Computed values

With r²SCAN + spin-orbit coupling, we obtain for CdO [P63mc] (remark: The undoped crystal's own electrons and holes change the coefficient by 10 μV/K or more up to 10¹⁹ per cm³ at 300 K, up to 10²⁰ at 600 K and up to 10²⁰ at 900 K, and the second set's often at heavier doping and lower temperature too. Those values, of which some even have their sign reversed, hang on the gap, and on giving electrons and holes the same relaxation time. r2SCAN usually makes a gap too narrow) a undoped conductivity over relaxation time (a, 300 K) of 0.28 ×10¹⁸ per Ω m s, a undoped conductivity over relaxation time (a, 600 K) of 1.3 ×10¹⁸ per Ω m s, a undoped conductivity over relaxation time (a, 900 K) of 3.0 ×10¹⁸ per Ω m s, a undoped conductivity over relaxation time (c, 300 K) of 0.23 ×10¹⁸ per Ω m s, a undoped conductivity over relaxation time (c, 600 K) of 1.2 ×10¹⁸ per Ω m s and a undoped conductivity over relaxation time (c, 900 K) of 2.6 ×10¹⁸ per Ω m s.

Calculations on barium strontium arsenide (BaSrAs2) [P-62m] with HSE06 + spin-orbit coupling yield a undoped conductivity over relaxation time (a, 600 K) of 0.00064 ×10¹⁸ per Ω m s, a undoped conductivity over relaxation time (a, 900 K) of 0.016 ×10¹⁸ per Ω m s, a undoped conductivity over relaxation time (c, 600 K) of 0.0039 ×10¹⁸ per Ω m s and a undoped conductivity over relaxation time (c, 900 K) of 0.12 ×10¹⁸ per Ω m s.

With r²SCAN + spin-orbit coupling, we obtain for intermetallic CaCuBi [P6_3/mmc] (remark: The undoped crystal's own electrons and holes change the coefficient by 10 μV/K or more up to 10²⁰ per cm³ at 300 K, up to 10²⁰ at 600 K and up to 10²⁰ at 900 K, and the second set's often at heavier doping and lower temperature too. Those values, of which some even have their sign reversed, hang on the overlap, and on giving electrons and holes the same relaxation time. r2SCAN can close a real gap) a undoped conductivity over relaxation time (300 K) of 22 ×10¹⁸ per Ω m s, a undoped conductivity over relaxation time (600 K) of 24 ×10¹⁸ per Ω m s and a undoped conductivity over relaxation time (900 K) of 28 ×10¹⁸ per Ω m s.

Calculations on orthorhombic ZnSb [Pbca] with r²SCAN + spin-orbit coupling (remark: The undoped crystal's own electrons and holes change the coefficient by 10 μV/K or more up to 10¹⁹ per cm³ at 600 K and up to 10¹⁹ at 900 K, and the second set's often at heavier doping and lower temperature too. Those values, of which some even have their sign reversed, hang on the gap, and on giving electrons and holes the same relaxation time. r2SCAN usually makes a gap too narrow. HSE06 gives these bands a gap of 0.57 eV) yield a undoped conductivity over relaxation time (300 K) of 0.0039 ×10¹⁸ per Ω m s, a undoped conductivity over relaxation time (600 K) of 0.29 ×10¹⁸ per Ω m s and a undoped conductivity over relaxation time (900 K) of 1.5 ×10¹⁸ per Ω m s.

Calculations on Ba3SiO [Imma] with r²SCAN + spin-orbit coupling (remark: The undoped crystal's own electrons and holes change the coefficient by 10 μV/K or more up to 10¹⁸ per cm³ at 300 K, up to 10¹⁹ at 600 K and up to 10²⁰ at 900 K, and the second set's often at heavier doping and lower temperature too. Those values hang on the gap, and on giving electrons and holes the same relaxation time. r2SCAN usually makes a gap too narrow. HSE06 gives these bands a gap of 0.34 eV) yield a undoped conductivity over relaxation time (c, 300 K) of 0.029 ×10¹⁸ per Ω m s, a undoped conductivity over relaxation time (c, 600 K) of 0.53 ×10¹⁸ per Ω m s and a undoped conductivity over relaxation time (c, 900 K) of 1.9 ×10¹⁸ per Ω m s.